DFT results

[r²SCAN] Ca2Ru2O7 in Ima2, orthorhombic: dν/dP of the highest-wavenumber mode = 5.7 cm-1/GPa, Grüneisen constant of the highest-frequency vibration = 1.09, bulk modulus of elasticity = 156 GPa
[r²SCAN] monoclinic strontium metaniobate: dν/dP of the highest-wavenumber mode = 2.6 cm-1/GPa, Grüneisen constant of the highest-frequency vibration = 0.34, γ_min for phonon modes with ω ≥ 50 cm-1 = -2.3, bulk modulus of elasticity = 118 GPa